Within r²SCAN, trigonal copper indium gallium oxide Cu2InGaO4 (P-3m1) (calculated at 600 K) is found to have a cutoff frequency for 50% of the phonon heat transport in 100 nm grains of 95 cm^-1 and a cutoff frequency for 90% of the phonon heat transport in 100 nm grains of 252 cm^-1.

Within r²SCAN, trigonal strontium magnesium tantalum oxide Sr3MgTa2O9(01-12) surface (P-3m1) (top layer half a plane of O, then SrTaO) is found to have an isotropic surface stress f (tensile positive) of 1.1 N/m.

breathing pyrochlore Cr4InCuSe8 (calculated at 300 K) was studied in r²SCAN, where its cutoff frequency for 50% of the phonon heat transport in 100 nm grains equals 55 cm^-1 and its cutoff frequency for 90% of the phonon heat transport in 100 nm grains equals 124 cm^-1.

orthorhombic intermetallic EuZn2 (Imma) was studied in r²SCAN, where its free-carrier plasma frequency equals 2.62 eV, its square root of the mean-square Fermi velocity equals 2.88 ×10⁵ m/s, its ρ_0λ product equals 22.6 ×10⁻¹⁶ Ω m², its smallest intraband plasma frequency equals 2.36 eV, its highest plasma frequency ω_p in any direction equals 2.85 eV and its figure of merit ρλ along the optimal transport axis equals 20.1 ×10⁻¹⁶ Ω m².

Within HSE06, a film of CuAlSe2(110) on Ge(110) (remark: not checked against measurements) is found to have a valence band offset E_v(CuAlSe2) − E_v(Ge) of -1.22 eV and a conduction band offset E_c(CuAlSe2) − E_c(Ge) of 0.37 eV.

Within r2SCAN shifted to the HSE06 gap, Ba2PO3N (Pnma) is found to have a long-wavelength refractive index of 1.88, a high-frequency relative permittivity of 3.54, an index of refraction n for 589 nm light of 1.91, a zero-frequency electronic birefringence Δn(0) of 0.015, a refractive-index anisotropy at 589 nm of 0.016 and an Abbe value of 42.

trigonal Zn3Mg3S4Se2 (P3m1) was studied in PET-MAD-S 1.6 (machine-learned potential), where its minimum optical phonon frequency ω_min at the Γ point (imaginary modes negative) equals 32.12 cm^-1.

Within r²SCAN, the (111) surface of ThO2 (Fm-3m) (ending in O over Th, from the bulk band edges) is found to have a surface ionization energy of 6.30 eV.

Within SevenNet-l3i5 (machine-learned potential), Nb6Ru7 (R-3m) is found to have a minimum optical phonon frequency ω_min at the Γ point (imaginary modes negative) of -40.74 cm^-1.

orthorhombic intermetallic Mg4In5Bi (Pmmm) was studied in r²SCAN, where its free-carrier plasma frequency equals 6.88 eV, its square root of the mean-square Fermi velocity equals 10.5 ×10⁵ m/s, its ρ_0λ product equals 11.5 ×10⁻¹⁶ Ω m², its smallest intraband plasma frequency equals 6.69 eV, its highest plasma frequency ω_p in any direction equals 7.12 eV and its figure of merit ρλ along the optimal transport axis equals 11.2 ×10⁻¹⁶ Ω m².

Within r²SCAN, tetragonal lanthanum rhodium gallium silicide La2Rh4GaSi3 (P-4m2) is found to have a Ga 4s PDOS per atom integrated over occupied states of 1.1, a normalized first moment of the occupied Ga 4s projected density of states about E_F of -6.87 eV, a Ga 4p PDOS per atom integrated over occupied states of 2.0, a normalized first moment of the occupied Ga 4p projected density of states about E_F of -3.56 eV, a Si 3p PDOS per atom integrated over occupied states of 2.7 and a normalized first moment of the occupied Si 3p projected density of states about E_F of -3.54 eV.

tetragonal zirconium nickel aluminum silicide Zr2Ni4AlSi3 (P-4m2) was studied in r²SCAN, where its electric field gradient V_zz at Zr equals 4.88 ×10²¹ V/m², its η_Q(Zr) equals 0.65, its size of the Zr NMR quadrupolar coupling C_Q equals 20.7 MHz, its highest zero-field quadrupole resonance frequency of the Zr nuclei equals 5.82 MHz, its electric field gradient V_zz at Al equals -1.16 ×10²¹ V/m² and its η_Q(Al) equals 0.00.

As measured, InBr (orthorhombic, Cmcm) has a density of 4.96 g/cm³ (298 K). Within r2SCAN+rVV10, tetragonal indium bromide InBr (I41/amd) is found to have an energy above the ground-state hull of 0.0 meV atom⁻¹, an E_coh per atom of 2.80 eV/atom and a density of 5.18 g/cm^3.

Within r²SCAN, tetragonal manganese germanide MnGe2(100) surface (I4/mcm) (11.7 Å thick film) is found to have a DOS within ~0.2 eV of E_F of 0.466 states/eV per atom, a spin polarization P close to the Fermi level of -18.49 % and a maximum spin magnetic moment on a single atom of 3.649 μ_B.

hexagonal AlCaAsO (P63mc) was studied in r²SCAN, where its m_e* (∥ ab) equals 0.24 m0 and its electron effective mass along the c axis equals 1.4 m0.

The P(Si)–La(Hf) center in hafnon (HfSiO4) was studied in HSE06 (remark: La_Hf–P_Si(-4) has rearranged away from the named sites; some electrons of La_Hf–P_Si(-4) may be the host's own; La_Hf–P_Si(-4) may not be converged), where its transition level ε(4-/2-) measured from the VBM equals 6.80 eV and its transition level ε(4-/2-) measured down from the CBM equals 0.44 eV.

Conduction-band electrons in 4H-AlN was studied in r2SCAN + spin-orbit coupling, where its thermoelectric power (TEP) at 600 K with doping of 1e+18 per cubic centimetre equals -577 μV/K, its thermoelectric power (TEP) at 600 K with doping of 1e+19 per cubic centimetre equals -380 μV/K, its thermoelectric power (TEP) at 600 K with doping of 1e+20 per cubic centimetre equals -193 μV/K and its thermoelectric power (TEP) at 600 K with doping of 1e+21 per cubic centimetre equals -67 μV/K.

trigonal Al2GaPSb2 (P3m1) was studied in SCAN0, where its calculated largest energy gap near the Fermi level equals 1.206 eV and its calculated E_LUMO − E_HOMO equals 1.206 eV.

cubic intermetallic MnNiZnGa (F-43m) was studied in r²SCAN, where its cell volume per atom equals 12.9 A^3/atom.

monoclinic strontium iron uranium oxide Sr2FeUO6 (P21/c) was studied in r2SCAN+U, where its maximum phonon frequency equals 713 cm^-1, its centroid of the phonon DOS equals 278 cm^-1, its Debye characteristic temperature from the first moment of the phonon spectrum equals 533 K, its widest gap in the phonon density of states equals 24 cm^-1, its phonon zero-point energy E_ZP equals 51.6 meV atom⁻¹ and its constant-volume specific heat capacity at 298 K equals 0.371 J/g·K.

monoclinic strontium vanadium oxide SrV2O6(010) surface (C2/m) (3.6 Å thick film) was studied in HSE06, where its calculated band gap equals 3.94 eV.

Within PET-OMat-S (machine-learned potential), trigonal intermetallic Fe7Ni2 (P-3m1) is found to have an E_form of 0.03 eV/atom.

In experiments on ThN (Fm-3m), the Debye temperature is 284 K (calorimetric). NaCl-type ThN was studied in r²SCAN (remark: metallic, and in good metals electrons carry most of the heat), where its Wiedemann–Franz estimate of κ_e at T = 300 K equals 35 W/mK, its Pugh's ductility index (B/G) equals 2.04, its v_l equals 5.11 km s⁻¹, its sound velocity v_T (shear mode) equals 2.78 km s⁻¹, its mean acoustic wave velocity equals 3.10 km s⁻¹, its Debye temperature θ_D equals 357 K and its amorphous limit of the lattice thermal conductivity equals 0.89 W/mK.

orthorhombic lithium nickel silicide LiNi8Si2 (Immm) (u: 8.4, double counting: fixed, bands: pbesol, kelvin: 600) was studied in PBEsol+DMFT at 600 K with U = 8.4 eV and a fixed double counting, paramagnetic, where its E_g (DMFT, paramagnetic) equals 0.0 eV, its DMFT quasiparticle mass enhancement m*/m_b equals 1.53, its DMFT electronic specific heat coefficient per formula unit equals 25.9 mJ/(mol K²), its DMFT long-time local moment along one axis in the paramagnetic state, maximum over sites equals 0.15 μ_B and its largest instantaneous local magnetic moment along one axis from DMFT equals 1.00 μ_B.